Q: What does DFT-r2SCAN give for FLiMgO (No. 187)?
A: The cell volume is 41.44 Å³ and the number of atoms in the cell is 4.

Q: What does DFT-r2SCAN give for CdMg₂O₄Zn (No. 160)?
A: The unit-cell volume (hexagonal axes, 24 atoms) is 247.6 Å³.